Simulation summary

[r2SCAN+rVV10] LaIrI (P3̄m1, no. 164): maximum ρλ over the transport axes = 335 ×10⁻¹⁶ Ω m²